First-principles data

Ca1 Mg4 N4 O5 Sr6 (R-3m, No. 166); r2SCAN; conventional cell volume (hexagonal axes) 924.6 Å³; number of formula units Z 3
sodium vanadium fluoride (NaVF4) (P21/c, No. 14); r2SCAN; conventional cell volume 305.8 Å³; number of formula units Z 4
PbCo(TeO3)2 (P21); r2SCAN+U; conventional cell volume (20 atoms) 317.0 Å³
LiTaO3 (Cmcm); SevenNet-l3i5 (machine-learned potential); conventional cell volume (Z = 4) 293.1 Å³; volume per atom 14.65 Å³
Ba2LuPO6 (Fm-3m); MACE-MPA-0+D3(BJ) (machine-learned potential); conventional cell volume (40 atoms) 500.7 Å³
intermetallic Cr4Ir3Rh (I4/mmm, No. 139); r2SCAN; conventional cell volume 205.0 Å³; number of atoms in the cell 16
C2 Ge2 Hf1 Zr3 (Cmm2, No. 35); PBE; conventional cell volume (16 atoms) 337.9 Å³
Nd2Ta2O7Cl2 (C2/m); r2SCAN; conventional cell volume 383.0 Å³; number of formula units Z 2; volume per atom 14.73 Å³
intermetallic NiIr5 (P-6m2, No. 187); r2SCAN; conventional cell volume (6 atoms) 82.38 Å³
intermetallic MnFe4CoRh2 (P4/mmm, No. 123); r2SCAN; conventional cell volume (8 atoms) 101.8 Å³; volume per atom 12.73 Å³
W3SiO8 (Immm); PBEsol; conventional cell volume (Z = 2) 243.8 Å³
Co2Ni3Ag7Al4Ge2 (P4/mmm); r2SCAN; conventional cell volume 257.6 Å³; number of atoms in the cell 18; volume per atom 14.31 Å³
Na3Zr3In2C2 (P-4m2); r2SCAN; conventional cell volume (Z = 1) 199.0 Å³; volume per atom 19.90 Å³
spinel ZnCr2Se4; r2SCAN; conventional cell volume (Z = 8) 1169 Å³; volume per atom 20.88 Å³
Hg2 Se1 Te1 (R-3m, No. 166); PBEsol; conventional cell volume (hexagonal axes, 12 atoms) 300.2 Å³
palladium zinc arsenide (Pd8Zn2As) (Immm, No. 71); r2SCAN; conventional cell volume 332.2 Å³; number of atoms in the cell 22; volume per atom 15.10 Å³
O8 P2 Sn3 (P21/c, No. 14); r2SCAN+rVV10; conventional cell volume 809.6 Å³; number of formula units Z 4
hafnium titanium oxide (HfTiO4) (P-421m, No. 113); SevenNet-l3i5 (machine-learned potential); conventional cell volume 140.3 Å³; number of atoms in the cell 12
potassium lanthanum germanide (K2La3Ge3) (P63/mcm, No. 193); r2SCAN+rVV10; conventional cell volume (Z = 2) 493.6 Å³; volume per atom 30.85 Å³
barium rhodium silver arsenide (BaRhAgAs2) (I-4m2, No. 119); PBEsol; conventional cell volume (Z = 2) 214.9 Å³; volume per atom 21.49 Å³
schreibersite (Fe3P); PBEsol; conventional cell volume (Z = 8) 341.4 Å³; volume per atom 10.67 Å³
RaBa2SrCe3ThAs8 (C2/m); r2SCAN+rVV10; conventional cell volume 982.4 Å³; number of formula units Z 2
CaAu2 (Imma); PBE; conventional cell volume (12 atoms) 276.4 Å³
intermetallic ZrTaPtZn (P4mm, No. 99); PBE; conventional cell volume (4 atoms) 70.59 Å³